Calculated properties

Q: What does HSE06 hybrid DFT give for Ta₂WB₆ in R3̄m, #166?
A: The DOS within ~0.2 eV of E_F is 0.293 states/eV per atom.

Task: estimate the r2SCAN meta-GGA result for ScPt₂Cu in P4/mmm, #123 (with the lattice vectors of ScPt₂Hg).
Answer: DOS within ~0.2 eV of E_F 0.202 states/eV per atom and Fermi velocity averaged over the Fermi surface 5.843 10⁵ m/s

Task: estimate the HSE06 hybrid DFT result for MgPt4AgSb in P4/mmm.
Answer: DOS within ~0.2 eV of E_F 0.188 states/eV per atom, isotropic shear modulus μ (Hill approximation) 57.86 GPa, Young's modulus E in the Hill approximation 155.4 GPa, stiffness matrix element C11 222.9 GPa, stiffness matrix element C12 144.1 GPa and stiffness matrix element C13 134.9 GPa

Q: What does r2SCAN meta-GGA give for InN in P-6m2?
A: The DOS within ~0.2 eV of E_F is 0.104 states/eV per atom.